* orthorhombic Sr3CaO4 (Cmmm), vacancy on the oxygen sublattice, site 4i at 0 0.26 0: DD-RSH-CAM (remark: further charges may be stable) (+2/+1) thermodynamic transition level above the valence band edge 3.30 eV, (+2/+1) thermodynamic transition level below the conduction band edge 3.13 eV, (+1/0) thermodynamic transition level above the valence band edge 4.95 eV, donor ionization energy (+1/0) 1.48 eV
* calcite-type InBO3, interstitial indium: hybrid DFT (HSE06) (remark: further charges may be stable) (+3/+2) thermodynamic transition level above the valence band edge 3.11 eV, (+3/+2) thermodynamic transition level below the conduction band edge 1.59 eV, (+2/+1) thermodynamic transition level above the valence band edge 3.18 eV, (+2/+1) thermodynamic transition level below the conduction band edge 1.52 eV